{"formula": "Mg2Y2Au2AgZn", "sg": "P-4m2, tetragonal", "xc": "PET-MAD-S 1.6 (machine-learned potential)", "volume [Å³ per atom]": 21}
{"formula": "Sr2CaAl2Ge2", "sg": "Immm, orthorhombic", "xc": "r²SCAN", "electrons per atom (filled shells, Al 3p)": 2.5, "band centre from the Fermi level (filled shells, Al 3p) [eV]": -2.84, "electrons per atom (filled shells, Ge 4s)": 1.5, "band centre from the Fermi level (filled shells, Ge 4s) [eV]": -8.59, "electrons per atom (filled shells, Ge 4p)": 3.8, "band centre from the Fermi level (filled shells, Ge 4p) [eV]": -2.23}
{"formula": "CsLaTeCl2", "sg": "Cmcm", "xc": "r2SCAN+rVV10", "nearest neighbours (La–Cl) [Å]": 2.74, "nearest neighbours (La–Te) [Å]": 3.26, "nearest neighbours (Cs–Cl) [Å]": 3.40}
{"formula": "C12H8Cl5NO", "sg": "P-1, triclinic", "xc": "r2SCAN+rVV10", "nearest neighbours (H–O) [Å]": 1.06, "nearest neighbours (C–H) [Å]": 1.08, "nearest neighbours (C–O) [Å]": 1.32, "nearest neighbours (C–N) [Å]": 1.34, "nearest neighbours (C–C) [Å]": 1.38, "nearest neighbours (C–Cl) [Å]": 1.71}
{"formula": "Y4AgGa12", "sg": "Im-3m, cubic", "xc": "r²SCAN", "field gradient Vzz (Y) [×10²¹ V/m²]": 4.67, "field gradient's asymmetry (Y)": 0.00, "field gradient Vzz (Ag) [×10²¹ V/m²]": 0.00}
{"formula": "ordered K0.5Na0.5B6H6", "sg": "P1, triclinic", "xc": "r2SCAN shifted to the HSE06 gap", "onset of direct absorption at 1 per μm [eV]": 7.20, "computed onset above band gap [eV]": 0.72, "onset of direct absorption at 10 per μm [eV]": 7.62, "direct absorption at 589 nm [per μm]": 0.00, "efficiency of an ideal solar cell 0.5 μm thick by direct absorption [%]": 0.0}
{"formula": "MgCd2S3", "sg": "Cmc2_1, orthorhombic", "case": "electron transport", "xc": "r2SCAN + spin-orbit coupling", "highest power factor over relaxation time (300 K) [×10¹⁰ W/(m K² s)]": 1.9, "highest power factor over relaxation time (600 K) [×10¹⁰ W/(m K² s)]": 5.2, "highest power factor over relaxation time (900 K) [×10¹⁰ W/(m K² s)]": 9.4}
{"formula": "Gd3BiO3", "sg": "C2/m, monoclinic", "xc": "HSE", "computed least direct gap [eV]": 0.96}